Simulation summary

La2Gd2Si2O7S3 (I41/amd)
functional: r2SCAN+U, at the ground state's structure
estimated depth of Ce³⁺'s 5d level below the conduction band: 0.23 eV

orthorhombic LaLuO3
functional: r2SCAN+U, at the ground state's structure
estimated depth of Ce³⁺'s 5d level below the conduction band: 0.58 eV